First-principles data

With PBEsol+U, we obtain for cubic sodium tantalum oxide a volume of the unit cell of 61.55 Å³ and a number of atoms in the cell of 5.
Calculations on Sn2As5 (C2/m) with r²SCAN yield a volume of the unit cell of 770.6 Å³ and a number of atoms in the cell of 28.
Calculations on LiHg2BSe4 (I-4) with PET-MAD-S 1.6 (machine-learned potential) yield a volume of the unit cell of 369.8 Å³ and a number of formula units Z of 2.
Calculations on AgReO4 (I-4) with GGA-PBEsol yield a volume of the unit cell of 357.1 Å³, a number of formula units Z of 2 and a volume per atom of 29.75 Å³.
With GGA-PBEsol, we obtain for Ti3Mo3C4Si2 (P3m1) a volume of the unit cell (12 atoms) of 140.2 Å³ and a volume per atom of 11.69 Å³.
With r²SCAN, we obtain for VCoGe (P42/mmc) a volume of the unit cell of 83.92 Å³ and a number of formula units Z of 2.
With r²SCAN, we obtain for CaScInO4 (Cmc2_1) a volume of the unit cell of 343.0 Å³ and a number of formula units Z of 4.
With optPBE-vdW, we obtain for NaAuBaSe2 (P2/c) a volume of the unit cell of 305.9 Å³ and a number of formula units Z of 2.
With PBEsol+D3(BJ), we obtain for strontium diazenide (I4/mmm) a volume of the unit cell of 86.27 Å³, a number of formula units Z of 2 and a volume per atom of 14.38 Å³.
With PET-OMat-S (machine-learned potential), we obtain for delta-zirconium dihydride (Fm-3m) a volume of the unit cell (Z = 4) of 111.1 Å³.
Calculations on Cd5S2Se2Te (C2/m) with PET-OMAD-S (machine-learned potential) yield a volume of the unit cell (20 atoms) of 446.0 Å³ and a volume per atom of 22.30 Å³.
Calculations on Ta6CN2 (P-31m) with r²SCAN yield a volume of the unit cell of 121.0 Å³ and a number of atoms in the cell of 9.
Calculations on Pb2Zr3O8 (C2/m) with GGA-PBEsol yield a volume of the unit cell (Z = 2) of 406.1 Å³ and a volume per atom of 15.62 Å³.
With HSE, we obtain for Cd3TiO5 (P3m1) a volume of the unit cell of 113.6 Å³ and a number of formula units Z of 1.
With GGA-PBEsol, we obtain for Zn3BiI3 (Pm) a volume of the unit cell (7 atoms) of 242.3 Å³.
Calculations on ScCu2Ga (P4/mmm) with r²SCAN yield a volume of the unit cell of 60.36 Å³, a number of formula units Z of 1 and a volume per atom of 15.09 Å³.